{"formula": "C22H34Cu2I2O4S4", "sg": "C2/m, #12", "xc": "r2SCAN+rVV10", "⟨V_Bader⟩(Cu) [Å^3]": 14.4, "⟨V_Bader⟩(H) [Å^3]": 6.2, "⟨V_Bader⟩(C) [Å^3]": 8.7, "⟨V_Bader⟩(O) [Å^3]": 12.6, "⟨V_Bader⟩(S) [Å^3]": 23.1, "⟨V_Bader⟩(I) [Å^3]": 47.9}
{"formula": "Nb4GaC2", "sg": "R-3m, #166", "xc": "r2SCAN", "Nb 4d partial density of states at the Fermi level per eV per Nb atom": 0.67, "Ga 4s partial density of states at the Fermi level per eV per Ga atom": 0.014, "Ga 4p partial density of states at the Fermi level per eV per Ga atom": 0.15, "C 2p partial density of states at the Fermi level per eV per C atom": 0.054}
{"formula": "YCdPb", "sg": "P-62m, #189", "case": "(11-21) surface plane", "xc": "r2SCAN", "surface formation energy [J m-2]": 0.5}
{"formula": "In3Sn4Te8", "sg": "C2/m, #12", "xc": "r2SCAN+rVV10", "⟨V_Bader⟩(In) [Å^3]": 22.4, "⟨V_Bader⟩(Sn) [Å^3]": 24.3, "⟨V_Bader⟩(Te) [Å^3]": 38.0}
{"formula": "RbAg5Se3", "sg": "P4/nbm", "xc": "r2SCANh", "theoretical minimum direct energy gap [eV]": 0.24, "density [g/cc]": 6.92, "energy above the lowest-energy combination of other phases [meV/atom]": 9}
{"formula": "ordered Mg0.5Zn0.5S", "sg": "Pna2_1, #33", "xc": "at 0 K, r2SCAN", "max. clamped EO coefficient r_ij [pm/V]": 0.42, "maximum clamped n³r/ε (ε along the applied field) [pm/V]": 0.53, "n³r^S in the optimum orientation [pm/V]": 4.0}
{"formula": "Sb2Te3", "sg": "C2/m, #12", "xc": "r2SCAN+rVV10", "electron band mass [m_0]": 0.17}
{"formula": "LaNi2In2", "sg": "C2/m", "case": "(310) surface", "xc": "RPBE", "remark": "relaxed again to a volume 9% larger than its try's", "RPBE ΔE_ads(*C) [eV]": 3.21, "RPBE ΔE_ads(*O) [eV]": -0.66, "carbon adsorption energy minus oxygen adsorption energy calculated with the RPBE functional [eV]": 3.86}
{"formula": "VInSbF6", "sg": "P3, #143", "xc": "PBEsol+U+SOC", "largest atomic spin magnetic moment [μB]": 2.721, "maximum absolute site-resolved orbital moment m_orb [μB]": 0.048}
{"formula": "VAu3", "sg": "Pm-3m", "case": "spins tetrahedral", "xc": "PBEsol", "net magnetization [Bohr magnetons per atom]": 0.0}
{"formula": "V2P4S13", "sg": "P-1, #2", "xc": "r2SCAN+rVV10", "shear modulus [GPa]": 10, "tensile modulus [GPa]": 25}
{"formula": "beta1-Cu3Al", "sg": "Fm-3m", "case": "+1.5% biaxial strain in the (110) plane, other dimensions held", "xc": "r2SCAN+D3(BJ)", "N(E) within ~0.2 eV of E_F [states/eV per atom]": 0.259, "mean carrier speed at the Fermi energy [10⁵ m/s]": 12.20}
{"formula": "TaNi9Ge2", "sg": "P4/mmm, #123", "xc": "r2SCAN", "unscreened intraband plasma energy [eV]": 2.22, "minimum principal-axis bare plasma energy ħω_p,min [eV]": 1.25, "lowest plasmon energy [eV]": 17.73, "−ε_1/ε_2 at 633 nm": 0.29, "solar absorptance of an opaque sample [%]": 37, "light transmittance τ_v of a 10 nm layer [%]": 19}
{"formula": "AgMnZrS4", "sg": "Imma, #74", "xc": "r2SCAN", "incompressibility [GPa]": 69}
{"formula": "La4Ti3O12", "sg": "R-3, #148", "xc": "r2SCAN", "r2SCAN phonon thermal conductivity in the a direction at 300 K from Boltzmann transport theory [W/(m K)]": 2.85, "κ_lat,b (300 K, BTE, r2SCAN) [W/(m K)]": 2.85, "c-axis lattice thermal conductivity at 300 K from the Boltzmann transport equation with r2SCAN [W/(m K)]": 2.58, "Λ_50 at 300 K (phonon BTE, r2SCAN) [nm]": 24.7, "average LTC at 300 K excluding isotope scattering, from r2SCAN Boltzmann transport calculations [W/(m K)]": 2.76, "4-phonon to total scattering rate ratio for heat-carrying modes (phonon BTE, r2SCAN, 300 K) [%]": 13.5}
{"formula": "Co9Te16", "sg": "P2/m, #10", "xc": "r2SCAN", "density of states at the Fermi level with spin-orbit coupling [per eV per atom]": 0.39}
{"formula": "K3FeCl5", "sg": "I422, #97", "xc": "r2SCAN+U+rVV10", "per-atom electron population of the occupied K(3p) states": 6.0, "centre of gravity of the occupied K 3p states with respect to the top of the valence band [eV]": -12.42, "per-atom electron population of the occupied Fe(3d) states": 6.2, "centre of gravity of the occupied Fe 3d states with respect to the top of the valence band [eV]": -3.63, "per-atom electron population of the occupied Cl(3p) states": 5.7, "centre of gravity of the occupied Cl 3p states with respect to the top of the valence band [eV]": -2.28}
{"formula": "TlScSiS4", "sg": "P2_1/m, #11", "xc": "r2SCAN", "energy separation ΔE to the next valence band [eV]": 0.13}
{"formula": "Cs2KWF6", "sg": "R-3m, #166", "xc": "r2SCAN+U", "effective mass of conduction electrons within the a–b plane [m_0]": 0.49, "electron m* (∥ c) [m_0]": 0.48}
{"formula": "NiPd7Pt4", "sg": "P-3m1, #164", "xc": "r2SCAN", "average net Bader charge per Ni atom [e]": 0.35, "average net Bader charge per Pd atom [e]": 0.02, "average net Bader charge per Pt atom [e]": -0.12}
{"formula": "AlAs0.25Sb0.75/In0.8125Al0.1875As0.875Sb0.125 on GaSb(110)", "xc": "HSE06 with spin–orbit coupling", "band offset CBM(In0.8125Al0.1875As0.875Sb0.125) − CBM(AlAs0.25Sb0.75) [eV]": -1.114, "band offset VBM(AlAs0.25Sb0.75) − VBM(In0.8125Al0.1875As0.875Sb0.125) [eV]": 0.072, "theoretical E_g(AlAs0.25Sb0.75) [eV]": 1.462, "theoretical E_g(In0.8125Al0.1875As0.875Sb0.125) [eV]": 0.420}
{"formula": "Ba2Pd4AgSn3", "sg": "P-4m2, #115", "xc": "r2SCAN", "ε_1 at 633 nm": -7.0, "dielectric loss factor ε″ at 633 nm wavelength": 9.5}
{"formula": "WFe3Ir4", "sg": "C2/m, #12", "xc": "r2SCAN", "unscreened plasma frequency [eV]": 4.46, "Fermi-surface rms average of v_F [×10⁵ m/s]": 4.14, "product of electrical resistivity ρ and carrier mean free path λ [×10⁻¹⁶ Ω m²]": 11.8, "lowest plasma frequency ω_p [eV]": 3.92, "largest principal value of ω_p [eV]": 4.93, "resistivity–mean free path product along the best axis [×10⁻¹⁶ Ω m²]": 10.1}
{"formula": "IrPdCuAl", "sg": "F-43m, #216", "case": "uniaxial [110] strain of +1%", "xc": "MACE-MPA-0 (machine-learned potential)", "lowest optical-branch frequency at the BZ center (negative for an imaginary mode) [1/cm]": 136.3}
{"formula": "Rb2BeGeCl6", "sg": "R3m, #160", "xc": "HSE06", "theoretical minimum direct energy gap [eV]": 4.63, "theoretical SOC-corrected band gap [eV]": 4.46}
{"formula": "trirutile-type MgTa2O6", "case": "-3% (001) biaxial strain", "xc": "PBEsol", "remark": "without LO-TO splitting", "highest optical phonon frequency at Γ [1/cm]": 918}
{"formula": "Fe2V2O7", "sg": "C2/m, #12", "xc": "r2SCAN+U", "remark": "without LO-TO splitting", "highest optical phonon frequency at Γ [1/cm]": 889}
{"formula": "Pb4CdSTe4", "sg": "P-1", "xc": "r2SCAN", "a-axis lattice constant [angstrom]": 4.478, "cell parameter along the b axis [angstrom]": 4.479, "lattice parameter c [angstrom]": 18.43}
{"formula": "InSb", "sg": "Cmcm", "case": "-1% biaxial strain in the (010) plane", "xc": "HSE06", "N(E) within ~0.4 eV of E_F [states/eV per atom]": 0.314}
{"formula": "LaHfIr", "sg": "P4/nmm, #129", "xc": "r2SCAN", "ΔH_f [eV atom⁻¹]": -0.8}
{"formula": "FeMo2S4", "sg": "C2/c", "case": "(20-1) surface, ending in half a plane of S over Mo, Mo, half a plane of S, half a plane of S, 2 S and 2 S, from the bulk band edges", "xc": "HSE06", "surface electron affinity (EA) [eV]": 4.2}
{"formula": "LaMg4Pt2", "sg": "P42/mnm", "xc": "r2SCAN", "magnitude of e²qQ/h at the Mg site [MHz]": 8.69, "highest nuclear quadrupole resonance frequency of magnesium [MHz]": 2.51}